r²SCAN predicts that Cs3PdPb4 (Pmmn) has a states at Fermi level with spin-orbit coupling of 0.40 per eV per atom. r²SCAN predicts that Ta$_2$Nb$_4$Si$_5$ (Ibam, No. 72) has a states at Fermi level with spin-orbit coupling of 0.45 per eV per atom and a cohesive energy with spin-orbit coupling of 6.40 eV/atom. r²SCAN predicts that LaPd2PtP (P4/nmm) has a states at Fermi level with spin-orbit coupling of 0.39 per eV per atom. r²SCAN gives Ta$_4$FeAl (P4/mcc, No. 124) a states at Fermi level with spin-orbit coupling of 0.67 per eV per atom and a cohesive energy with spin-orbit coupling of 6.49 eV/atom. r²SCAN predicts that SrZn$_2$AlSn (I4mm, No. 107) has a states at Fermi level with spin-orbit coupling of 0.24 per eV per atom. r²SCAN predicts that SrPtAl$_3$ (I4mm, No. 107) has a states at Fermi level with spin-orbit coupling of 0.40 per eV per atom. r²SCAN gives Ba7Pt3 (P63mc) a states at Fermi level with spin-orbit coupling of 0.67 per eV per atom. r²SCAN gives Ti$_3$Au$_2$Ga (P4/mmm, No. 123) a states at Fermi level with spin-orbit coupling of 0.56 per eV per atom. r2SCAN+rVV10 predicts that CuAuSe$_2$ (C2/m, No. 12) has a states at Fermi level with spin-orbit coupling of 0.22 per eV per atom. r²SCAN gives NbW2Cr (F-43m) a states at Fermi level with spin-orbit coupling of 0.53 per eV per atom and a cohesive energy with spin-orbit coupling of 6.17 eV/atom. r²SCAN predicts that RhPt$_2$Zn$_4$ (I4/mmm, No. 139) has a states at Fermi level with spin-orbit coupling of 0.27 per eV per atom and a cohesive energy with spin-orbit coupling of 3.56 eV/atom. r²SCAN gives PuGa4 (Imma) a states at Fermi level with spin-orbit coupling of 0.60 per eV per atom. r²SCAN gives Pd$_4$TlSb$_2$As (Imm2, No. 44) a states at Fermi level with spin-orbit coupling of 0.39 per eV per atom. r2SCAN+rVV10 gives HfZrCCl$_2$ (P3m1, No. 156) a states at Fermi level with spin-orbit coupling of 0.25 per eV per atom and a cohesive energy with spin-orbit coupling of 6.26 eV/atom. r²SCAN predicts that SrHfPt$_2$ (P4/mmm, No. 123) has a states at Fermi level with spin-orbit coupling of 0.53 per eV per atom. r²SCAN predicts that Lu$_2$HfIr$_3$ (P4/mmm, No. 123) has a states at Fermi level with spin-orbit coupling of 0.37 per eV per atom and a cohesive energy with spin-orbit coupling of 6.61 eV/atom. r²SCAN predicts that Sc6Mn2Sb (Immm) has a states at Fermi level with spin-orbit coupling of 0.61 per eV per atom. r²SCAN gives Sc$_3$HfIr$_2$ (Pmc2$_1$, No. 26) a states at Fermi level with spin-orbit coupling of 0.89 per eV per atom and a cohesive energy with spin-orbit coupling of 5.95 eV/atom. r²SCAN gives V$_2$Pd$_3$Pt$_4$ (C2/m, No. 12) a states at Fermi level with spin-orbit coupling of 0.86 per eV per atom. r²SCAN predicts that Nb5ZnSn3 (P63/mcm) has a states at Fermi level with spin-orbit coupling of 0.61 per eV per atom. r²SCAN gives UAu$_2$Al (Pnma, No. 62) a states at Fermi level with spin-orbit coupling of 0.76 per eV per atom. r2SCAN+rVV10 predicts that niobium(IV) telluride (NbTe$_2$) (R3m, No. 160) has a states at Fermi level with spin-orbit coupling of 0.46 per eV per atom. r2SCAN+rVV10 predicts that AgBi$_2$ (C2/m, No. 12) has a states at Fermi level with spin-orbit coupling of 0.40 per eV per atom. r²SCAN gives Ca2Rh3IrSn4 (P-4m2) a states at Fermi level with spin-orbit coupling of 0.50 per eV per atom. r²SCAN gives UCoGa (P$\bar{6}$2m, No. 189) a states at Fermi level with spin-orbit coupling of 0.69 per eV per atom. r²SCAN gives CoNi$_{12}$Sb$_3$ (P4/mmm, No. 123) a states at Fermi level with spin-orbit coupling of 0.85 per eV per atom. r²SCAN gives ZrIr$_4$Si$_2$ (Pnma, No. 62) a states at Fermi level with spin-orbit coupling of 0.47 per eV per atom and a cohesive energy with spin-orbit coupling of 6.62 eV/atom. r²SCAN predicts that La$_5$Pd$_2$Au (I4/mcm, No. 140) has a states at Fermi level with spin-orbit coupling of 0.91 per eV per atom. r2SCAN+rVV10 predicts that Ba3Sn2Sb4 (C2/m) has a states at Fermi level with spin-orbit coupling of 0.21 per eV per atom. r²SCAN gives SrPtAuGa$_2$ (P4/nmm, No. 129) a states at Fermi level with spin-orbit coupling of 0.45 per eV per atom. r²SCAN gives Ta$_3$Al$_2$N (P4$_1$32, No. 213) a states at Fermi level with spin-orbit coupling of 0.25 per eV per atom and a cohesive energy with spin-orbit coupling of 6.48 eV/atom. r²SCAN predicts that WMoNi14 (P4/mmm) has a states at Fermi level with spin-orbit coupling of 0.85 per eV per atom.